Ba2GaAl2 in C2/m was studied in r2SCAN, where its incompressibility equals 31 GPa.